Calculated properties

## Ca2Mn(BO3)2 (C2/m)
r²SCAN+U results
Neel temperature: 7.2 K
magnetic ordering temperature in the mean-field approximation: 21 K
θ_CW: -26 K